DFT results

[PBE] w-boron nitride: cell volume V (4 atoms) = 23.87 Å³, volume per atom = 5.968 Å³
[PBEsol] GaSc2AlN4 (Cm): cell volume V (16 atoms) = 161.4 Å³
[vdW-DF3-opt1] gallium nitride (No. 136): unit cell volume (Z = 4) = 95.99 Å³
[r²SCAN+rVV10] CsCrSe₂ (No. 166): unit cell volume (hexagonal axes) = 310.7 Å³, number of formula units Z = 3
[r²SCAN] Mg₂Au₃AgHg₃ (No. 8): unit-cell volume (Z = 2) = 344.4 Å³
[r²SCAN] Au3Cu (Pm-3m): cell volume V = 64.58 Å³, number of atoms in the cell = 4, volume per atom = 16.15 Å³
[PBEsol] MnNbSn₂ (No. 4): cell volume V (Z = 2) = 149.2 Å³
[r²SCAN] thulium trihydride (No. 165): unit-cell volume = 212.9 Å³, number of formula units Z = 6
[PBEsol] lanthanum scandate (No. 156): unit cell volume = 67.77 Å³, number of atoms in the cell = 5
[r²SCAN] Na₂NBr (No. 187): conventional cell volume = 163.4 Å³, number of formula units Z = 2
[HSE06] Cu₄PdO₅ (No. 66): unit cell volume (40 atoms) = 445.6 Å³, volume per atom = 11.14 Å³
[MACE-MPA-0 (machine-learned potential)] CoNiSe₂ (No. 164): conventional cell volume (Z = 1) = 61.71 Å³
[r²SCAN] pyrochlore scandium disilicate (No. 227): volume of the unit cell = 804.5 Å³, number of atoms in the cell = 88
[r²SCAN+U] monoclinic Sr₂MnMoO₆: conventional cell volume (Z = 2) = 257.0 Å³, volume per atom = 12.85 Å³
[PBE+D3(BJ)] Ga₂TeSe (No. 160): conventional cell volume (hexagonal axes, 12 atoms) = 326.5 Å³
[r²SCAN+rVV10] C₁₂H₁₂Cl₃NO₂ (No. 2): cell volume V = 617.4 Å³, number of formula units Z = 2
[PBEsol] ZrVP (No. 189): unit cell volume = 134.9 Å³, number of formula units Z = 3
[PBEsol] Ca₄O₃F₂ (No. 12): unit cell volume (18 atoms) = 270.8 Å³
[r²SCAN] Ba₂V₂Ni₂As₃P (No. 5): cell volume V = 416.2 Å³, number of formula units Z = 2
[PBEsol] Nb₃MnZn₂C (No. 227): unit cell volume (Z = 16) = 1540 Å³
[Stillinger-Weber (force field)] ZnHg₄Se₂Te₃ (No. 8): cell volume V = 602.7 Å³, number of formula units Z = 2
[PET-OMat-S (machine-learned potential)] In₂PAs (No. 156): unit cell volume = 336.4 Å³, number of formula units Z = 3, volume per atom = 28.03 Å³
[r²SCAN] Mg2Pd5Ag4Au (Cm): volume of the unit cell = 386.6 Å³, number of atoms in the cell = 24
[r²SCAN] Mg₆Cu₂In (No. 189): unit cell volume = 172.9 Å³, number of atoms in the cell = 9
[r²SCAN] BaCaO₂ (No. 123): unit cell volume = 72.16 Å³, number of formula units Z = 1
[r²SCAN] MnSn₃S₄ (No. 31): unit cell volume (16 atoms) = 403.2 Å³
[r²SCAN+D4] C₂H₉N₄O₄P (No. 9): unit cell volume = 712.2 Å³, number of atoms in the cell = 80
[PBE] Mg₃ZnSSe₃ (No. 160): unit cell volume (hexagonal axes) = 602.4 Å³, number of atoms in the cell = 24, volume per atom = 25.10 Å³
[r²SCAN] NbAl₅ (No. 182): unit-cell volume (12 atoms) = 192.3 Å³
[r²SCAN] Ti₃SnH₂ (No. 131): unit cell volume (Z = 2) = 151.7 Å³
[PBEsol] LiPd₃ (No. 65): cell volume V = 111.7 Å³, number of formula units Z = 2
[r²SCAN] BeGeN₂ (No. 33): unit-cell volume (Z = 4) = 147.0 Å³, volume per atom = 9.190 Å³